DFT results

Fr5Pb2F9 in I4/mmm, tetragonal
functional: HSE06
calculated band gap: 4.03 eV